Calculated properties

Within r2SCAN+U, Mn2F5 (space group C2/c) is found to have a volume of the conventional unit cell of 364.8 Å³ and a number of formula units Z of 4.
Within PBE, TlZnScC2 (space group P-4m2) is found to have a volume of the conventional unit cell of 86.79 Å³ and a number of atoms in the cell of 5.
Within r2SCAN+U, CaMnO4Se (space group P-1) is found to have a volume of the conventional unit cell of 786.8 Å³ and a number of atoms in the cell of 56.
Rb3CsH4Se4 (space group P1) was studied in r2SCAN, where its volume of the conventional unit cell equals 368.9 Å³ and its number of formula units Z equals 1.
Hg2Rb (space group Imma) was studied in r2SCAN, where its volume of the conventional unit cell equals 417.0 Å³ and its number of atoms in the cell equals 12.
MnNb3Ta2 (space group R-3m) was studied in r2SCAN+rVV10, where its volume of the conventional unit cell (hexagonal axes) equals 307.5 Å³ and its number of atoms in the cell equals 18.
hexagonal tungsten disilicide was studied in HISS, where its volume of the conventional unit cell (Z = 3) equals 118.0 Å³ and its volume per atom equals 13.11 Å³.
Al2CoMo (space group P4/mmm) was studied in optB88-vdW (remark: not the ground state; doubtful), where its volume of the conventional unit cell equals 55.31 Å³ and its number of atoms in the cell equals 4.
Within PBEsol, Ga5Mg (space group C2/m) is found to have a volume of the conventional unit cell (Z = 2) of 214.1 Å³ and a volume per atom of 17.84 Å³.
Within LAK, CaSiP2 (space group I-42d) is found to have a volume of the conventional unit cell (Z = 4) of 356.6 Å³ and a volume per atom of 22.29 Å³.
Ga2AgZr2 (space group C2/m) was studied in r2SCAN, where its volume of the conventional unit cell (Z = 4) equals 375.2 Å³ and its volume per atom equals 18.76 Å³.
SnKP (space group R3m) was studied in r2SCAN+rVV10, where its volume of the conventional unit cell (hexagonal axes, 9 atoms) equals 262.0 Å³.
Within PBEsol, Pb7S5Se2 (space group R-3m) is found to have a volume of the conventional unit cell (hexagonal axes, Z = 3) of 1110 Å³ and a volume per atom of 26.43 Å³.
Within r2SCAN, Al4ZrSc (space group P63mc) is found to have a volume of the conventional unit cell of 212.8 Å³ and a number of atoms in the cell of 12.
Within r2SCAN, Os2Rb2O9 (space group P-1) is found to have a volume of the conventional unit cell of 445.1 Å³, a number of atoms in the cell of 26 and a volume per atom of 17.12 Å³.
Within TM, InTi8 (space group I4/mmm) is found to have a volume of the conventional unit cell of 314.6 Å³ and a number of atoms in the cell of 18.
NiCo3RhNb (space group R3m) was studied in r2SCAN, where its volume of the conventional unit cell (hexagonal axes, Z = 3) equals 221.3 Å³.
NiCeC2 (space group Amm2) was studied in PBEsol, at 300 K with vibrations, on the crystal relaxed again in that, where its volume of the conventional unit cell (Z = 2) equals 101.1 Å³.
AlGaCuZr (space group Pmmm) was studied in HSE06, where its volume of the conventional unit cell equals 65.03 Å³, its number of atoms in the cell equals 4 and its volume per atom equals 16.26 Å³.
BiPdPr (space group F-43m) was studied in r2SCAN, where its volume of the conventional unit cell equals 322.2 Å³ and its number of formula units Z equals 4.
Within r2SCAN, SnPdS (space group P213) is found to have a volume of the conventional unit cell (Z = 4) of 235.2 Å³.
Within r2SCAN+U, NiNd2KO5 (space group P21/c) is found to have a volume of the conventional unit cell of 256.3 Å³, a number of atoms in the cell of 18 and a volume per atom of 14.24 Å³.
indium suboxide (space group Pn-3m) was studied in LDA, where its volume of the conventional unit cell (Z = 2) equals 122.9 Å³ and its volume per atom equals 20.48 Å³.
VMnPb2O6 (space group P21/m) was studied in PBEsol, where its volume of the conventional unit cell (20 atoms) equals 294.4 Å³ and its volume per atom equals 14.72 Å³.
hydrogen iodide (space group C2/c) was studied in r2SCAN+rVV10, where its volume of the conventional unit cell (Z = 16) equals 889.3 Å³.
Re3CN (space group R3m) was studied in r2SCAN, where its volume of the conventional unit cell (hexagonal axes, Z = 3) equals 163.0 Å³ and its volume per atom equals 10.87 Å³.
YPd2Ge2 (space group I4/mmm) was studied in r2SCAN, where its volume of the conventional unit cell equals 182.1 Å³, its number of formula units Z equals 2 and its volume per atom equals 18.21 Å³.
Within PBEsol, CoPd (space group P21/m) is found to have a volume of the conventional unit cell of 50.86 Å³, a number of formula units Z of 2 and a volume per atom of 12.71 Å³.
Within Tersoff (force field), Ge5Si3 (space group Cm) is found to have a volume of the conventional unit cell of 691.3 Å³ and a number of formula units Z of 4.
SrZnGe2O6 (space group R-3) was studied in WC, where its volume of the conventional unit cell (hexagonal axes, Z = 3) equals 404.2 Å³ and its volume per atom equals 13.47 Å³.
Ni5Sc (space group P6/mmm) was studied in r2SCAN, where its volume of the conventional unit cell equals 74.94 Å³, its number of atoms in the cell equals 6 and its volume per atom equals 12.49 Å³.
Within r2SCAN, Pd12MnMg3 (space group P4/mmm) is found to have a volume of the conventional unit cell of 241.6 Å³ and a number of atoms in the cell of 16.